DFT results

## PbZn4SSe4 (R3m, #160)
DFT (PBEsol) results
unit cell volume (hexagonal axes, 30 atoms): 722.9 Å³

## beryllium zinc telluride (BeZn2Te3) (P3m1, #156)
DFT (PBEsol) results
unit cell volume: 156.0 Å³
number of formula units Z: 1
volume per atom: 26.00 Å³

## Cs2ScO6Cl (Fm-3m)
optB88-vdW results
unit cell volume (40 atoms): 583.0 Å³
volume per atom: 14.58 Å³

## GeCSi6 (Pm)
DFT-LDA results
unit cell volume: 136.4 Å³
number of formula units Z: 1

## Ti8Al3Ga3 (C2/m)
HSE06 hybrid DFT results
unit cell volume: 441.6 Å³
number of formula units Z: 2

## Sc-Zr-Al compound ScZrAl4 (F-43m, #216)
r2SCAN meta-GGA results
unit cell volume: 425.7 Å³
number of formula units Z: 4
volume per atom: 17.74 Å³

## Ge2STe (Pmn21)
rVV10 results
unit cell volume: 210.0 Å³
number of formula units Z: 2
volume per atom: 26.26 Å³

## C18H20N2NiO4 (P-1, #2)
r²SCAN+rVV10 results
unit cell volume: 379.8 Å³
number of atoms in the cell: 45

## FeGe3Se2Te2 (Cm)
HSE06 hybrid DFT results
remark: not the ground state; doubtful: it relaxed to a cell whose proportions differ from the given one's by over 8%
unit cell volume (Z = 2): 396.9 Å³
volume per atom: 24.81 Å³

## titanium monosilicide (TiSi) (Cmmm, #65)
DFT (PBE) results
unit cell volume (4 atoms): 58.57 Å³

## Hg2Mg3S3Te2 (R3m, #160)
r²SCAN+D3(BJ)-ATM results
unit cell volume (hexagonal axes): 822.3 Å³
number of formula units Z: 3
volume per atom: 27.41 Å³

## lithium aluminum vanadium oxide (Li2Al2VO5) (P-1, #2)
r2SCAN meta-GGA results
unit cell volume: 168.4 Å³
number of atoms in the cell: 20
volume per atom: 8.420 Å³

## mercury cadmium sulfide (HgCdS2) (P3m1, #156)
r²SCAN+rVV10 results
unit cell volume: 101.3 Å³
number of atoms in the cell: 4

## hafnium zirconium titanium nitride (HfZr3TiN5) (Cm, #8)
r2SCAN meta-GGA results
unit cell volume: 230.2 Å³
number of formula units Z: 2
volume per atom: 11.51 Å³

## GeSi4C5 (I-4m2)
GFN1-xTB (tight binding) results
unit cell volume (20 atoms): 229.2 Å³
volume per atom: 11.46 Å³

## NaCaTaS4 (P21/m)
r²SCAN+rVV10 results
unit cell volume (14 atoms): 342.6 Å³
volume per atom: 24.47 Å³

## antiperovskite Ba3SnO
DFT (PBEsol) results
unit cell volume: 156.6 Å³
number of formula units Z: 1

## bismuth tantalate (BiTaO4) (I41/amd, #141)
PET-OMAD-S+D3(BJ) (machine-learned potential) results
unit cell volume: 368.5 Å³
number of formula units Z: 4

## MgY4Ga3 (P4/mmm)
DFT (PBEsol) results
unit cell volume (8 atoms): 181.8 Å³

## francium lithium americium oxide (FrLiAm2O4) (Cmcm, #63)
r2SCAN meta-GGA results
unit cell volume (Z = 4): 534.1 Å³

## strontium mercury fluoride (SrHgF4) (P4/mmm, #123)
r2SCAN meta-GGA results
unit cell volume: 91.66 Å³
number of atoms in the cell: 6

## La2Cu9Mn3P7 (Pm)
DFT (PBE) results
unit cell volume (Z = 1): 310.2 Å³
volume per atom: 14.77 Å³

## 2H-copper scandium oxide
AM05 results
unit cell volume: 101.2 Å³
number of atoms in the cell: 8
volume per atom: 12.65 Å³

## alpha-MoB2 (P6/mmm)
r2SCAN meta-GGA results
unit cell volume: 26.19 Å³
number of atoms in the cell: 3
volume per atom: 8.730 Å³